DFT results

DFT (r2SCAN) gives the lithium gadolinium osmium oxide Li₄GdOsO₆ (space group C2) a cell volume V (Z = 2) of 252.7 Å³.
r²SCAN+rVV10 gives the potassium nickel iodide KNiI₄ (space group I4₁/a) a cell volume V of 954.2 Å³ and a number of formula units Z of 4.
DFT (r2SCAN) predicts that MoIrCuAl₅ intermetallic (space group P3m1) has a cell volume V of 120.9 Å³ and a number of formula units Z of 1.
DFT (r2SCAN) predicts that PtZn₂Ga₈ intermetallic (space group C2/m) has a cell volume V (Z = 2) of 395.1 Å³.
DFT (r2SCAN) gives ordered ZnI₀.₅Br₁.₅ (space group P4̄m2) a cell volume V (6 atoms) of 162.4 Å³ and a volume per atom of 27.06 Å³.
PET-MAD-S 1.6+D3(BJ) (machine-learned potential) gives K₃GeSe₃ (space group C2/m) a cell volume V of 860.5 Å³, a number of atoms in the cell of 28 and a volume per atom of 30.73 Å³.
DFT (r2SCAN) gives Li7NbN4 (space group P42/nmc) a cell volume V of 236.4 Å³, a number of atoms in the cell of 24 and a volume per atom of 9.850 Å³.
DFT (r2SCAN) predicts that LaY2Co2B2O3 (space group I4/mmm) has a cell volume V (Z = 2) of 252.0 Å³ and a volume per atom of 12.60 Å³.